Calculations on Al2CO (space group P-4m2) with r2SCAN yield an elastic modulus c11 of 351 GPa, an elastic modulus c12 of 71.6 GPa, an elastic modulus c13 of 126 GPa, an elastic modulus c33 of 179 GPa, an elastic modulus c44 of 146 GPa and an elastic modulus c66 of 97.1 GPa. Calculations on TiGeO4 (space group Pmmm) with HISS yield a theoretical max. energy gap near E_F of 4.106 eV and a theoretical energy separation between the highest filled and lowest empty states of 4.106 eV. With r2SCAN+rVV10, we obtain for monoclinic PdSiSe3 (space group C2/m, no. 12) a heat of formation of -0.46 eV per atom. With LDA, we obtain for orthorhombic Cs2SnSb2 (space group Ibam, no. 72) a bulk elastic modulus of 17 GPa. Calculations on orthorhombic KGe3As3 (space group Pnma, no. 62) (at T = 300 K) with r2SCAN+rVV10 yield a third-order force as a percentage of the second-order force for classical thermal displacements of 16, a percentage contribution of four-phonon processes to the scattering of heat-carrying phonons of 10 and an off-diagonal contribution to lattice thermal conductivity in percent of 4. Calculations on orthorhombic Y3Pt2Si2 (space group Cmcm, no. 63) with r2SCAN yield an Y 4d orbital occupancy per atom of 2.1, a normalized first moment of the occupied Y 4d projected density of states about E_F of -2.47 eV, a Pt 5d orbital occupancy per atom of 8.9, a normalized first moment of the occupied Pt 5d projected density of states about E_F of -4.04 eV, a Si 3p orbital occupancy per atom of 3.1 and a normalized first moment of the occupied Si 3p projected density of states about E_F of -3.31 eV. Calculations on orthorhombic Ca5LaAu6 (space group Cmmm, no. 65) with r2SCAN yield a Fermi-level DOS projected onto Ca 3d orbitals (per eV per Ca atom) of 0.54, a Fermi-level DOS projected onto La 5d orbitals (per eV per La atom) of 1.31, a Fermi-level DOS projected onto La 4f orbitals (per eV per La atom) of 0.14 and a Fermi-level DOS projected onto Au 5d orbitals (per eV per Au atom) of 0.063. With HSE06, we obtain for F-43m CdS(110) on P-4m2 InGaP2(100) [zincblende (110)], fit 3 (remark: this method missed its lab check) a barrier height for holes going from CdS to InGaP2 of -1.17 eV and a barrier height for electrons going from InGaP2 to CdS of -0.86 eV. With r2SCAN+rVV10, we obtain for the (10-14) surface of rhombohedral NaNdSe2 (space group R-3m, no. 166) (NaNdSe2-terminated, with NaNdSe2 beneath) an out-of-plane displacement of outer selenium atoms (positive away from the slab centre) of 0.04 Å, an out-of-plane displacement of outer sodium atoms (positive away from the slab centre) of -0.02 Å and an out-of-plane displacement of outer neodymium atoms (positive away from the slab centre) of -0.16 Å. Calculations on rhombohedral SmAg3Te3 (space group R-3, no. 148) with r2SCAN+rVV10 yield a heat of formation of -0.66 eV per atom. Calculations on tetragonal Sr2Sn2Bi (space group P4/mbm, no. 127) with r2SCAN+rVV10 yield an absorption cross section per particle volume (C_abs/V) for a small sphere immersed in water, 400 to 700 nm of 15 μm²/μm³ and an absorption cross section per particle volume (C_abs/V) for a small sphere immersed in water, 700 to 1350 nm of 7.3 μm²/μm³. Calculations on the V(O) defect in monoclinic Ca2BiGaO6 (space group P2_1/c, no. 14) (at (0.26, 0.7, 0.05) on a 4e lattice site) with r2SCAN with HSE06 band edges (remark: further charges may be stable) yield a (+2/+1) CTL above the VBM of 1.85 eV, a (+2/+1) CTL below the CBM of 0.89 eV, a (+1/0) CTL above the VBM of 1.98 eV and a donor ionization energy (+1/0) of 0.76 eV. Calculations on cubic Laves phase ThMg2 with PBEsol+SOC yield an ω_p of 3.3 eV, an rms Fermi velocity √⟨v_F²⟩ of 0.37 ×10⁶ m/s, a spin-summed density of states at the Fermi energy of 0.77 per eV per atom, a λ of 0.48, an electron–phonon transport coupling constant λ_tr of 0.47 and a phonon energy ħω where cumulative λ_tr(ω) reaches λ_tr/2 of 7.0 meV. With HSE06, we obtain for a statistically disordered mixed crystal of Sc3.75Al0.25C3 (space group I-43d, no. 220) a theoretical band gap including spin-orbit coupling of 1.14 eV. With HSE06, we obtain for the (10-1) surface of monoclinic AuAsO4 (space group C2/c, no. 15) (O-terminated, with O and AuAs beneath, from the bulk band edges) a surface electron affinity χ of 5.73 eV. With r2SCAN, we obtain for Ga2S3 (space group I41md) (remark: signs depend on the cell's orientation) a NLO coefficient d33 of 6.57 pm/V and a NLO coefficient d31 of -2.02 pm/V. With r2SCAN, we obtain for monoclinic Ba2MgGa2P4 (space group C2/m, no. 12) (at T = 300 K) a third-order force as a percentage of the second-order force for classical thermal displacements of 20, a percentage contribution of four-phonon processes to the scattering of heat-carrying phonons of 21 and an off-diagonal contribution to lattice thermal conductivity in percent of 10. Calculations on monoclinic Ga2Al2P3Sb (space group C2, no. 5) with PET-OMAD-S (machine-learned potential) yield a Voigt–Reuss–Hill shear modulus of 40.57 GPa, a Hill Young's modulus E_H of 102.5 GPa, a Hill-averaged Poisson ratio of 0.263, a H_V (empirical estimate) of 6.126 GPa, a speed of sound (longitudinal, polycrystalline) of 5.737 km s⁻¹ and a polycrystalline shear wave velocity of 3.254 km s⁻¹. With r2SCAN, we obtain for trigonal K2Al2Sb2O7 (space group P-3m1, no. 164) (remark: without LO-TO splitting) a maximum zone-center phonon frequency (no LO-TO splitting) of 1001 cm⁻¹. Calculations on monoclinic In2ZrSe3 (space group P2_1/m, no. 11) with r2SCAN+rVV10 yield a rate of change of the band gap with pressure of -147 meV/GPa, a theoretical dE_g/d ln V of 3.25 eV and a hydrostatic bulk modulus of 22.1 GPa. Calculations on monoclinic C19H16BrP (space group P2_1, no. 4) with r2SCAN+rVV10 yield a V/N of 9.9 Å^3/atom. With r2SCAN, we obtain for tetragonal La2ScRh3Sb4 (space group P-4m2, no. 115) an unscreened Drude plasma frequency ħω_p of 3.04 eV, a lowest bare plasma energy over all polarisations of 1.53 eV, a lowest plasmon excitation energy of 15.20 eV, an α_s (opaque sample) of 52 %, a daylight transmission at 10 nm thickness of 31 % and a width of the hyperbolic region of 0.00 eV. Calculations on orthorhombic BaGa2Sb2 (space group Pnma, no. 62) with r2SCAN+rVV10 yield an elastic modulus c11 of 69.3 GPa, an elastic modulus c12 of 21.4 GPa, an elastic modulus c13 of 19.9 GPa, an elastic modulus c22 of 90.6 GPa, an elastic modulus c23 of 39.3 GPa and an elastic modulus c33 of 73.9 GPa. With HSE06+SOC, we obtain for orthorhombic ZrPdGe (space group Pnma, no. 62) a S_a (undoped, 300 K) of 20 μV K⁻¹, a S_a (undoped, 600 K) of 32 μV K⁻¹, a S_a (undoped, 900 K) of 32 μV K⁻¹, an intrinsic Seebeck coefficient along the b axis at 300 K of -29 μV K⁻¹, an intrinsic Seebeck coefficient along the b axis at 600 K of -38 μV K⁻¹ and an intrinsic Seebeck coefficient along the b axis at 900 K of -35 μV K⁻¹. Calculations on hexagonal Ba3AsP2 (space group P-62m, no. 189) with G0W0 from r2SCAN, before the exciton yield a theoretical G0W0 band gap without excitonic effects of 1.53 eV. Calculations on tetragonal Mg2ScZn (space group I4/mmm, no. 139) with r2SCAN yield a V/N of 20.2 Å^3/atom. Calculations on rhombohedral MnNi3 (space group R-3m, no. 166) with r2SCAN yield a heat of formation of -0.18 eV per atom. Calculations on Nb2Cr (space group I4/mcm) with HSE06 yield a V/N of 16.2 Å^3/atom. With r2SCAN+U, we obtain for LiCd2MoF8 (space group Cmmm) an energy above the convex hull of 38 meV/atom and a ρ of 4.81 g cm⁻³. With r2SCAN+U, we obtain for triclinic SrCr2(P2O7)2 (space group P-1, no. 2) a heat of formation of -2.65 eV per atom. With r2SCAN+rVV10, we obtain for cubic K3PoF (space group Pm-3m, no. 221) a G-modulus of 15.9 GPa, an E of 38.9 GPa, a Poisson's ratio σ of 0.22, a ρ of 3.89 g cm⁻³, a hydrostatic bulk modulus of 23.2 GPa and a universal anisotropic index of 0.02. Calculations on monoclinic BaAs3 (space group C2/m, no. 12) (-1% strain applied along the [001] axis) with PET-OMAD-S (machine-learned potential) yield a V/N of 26.7 Å^3/atom.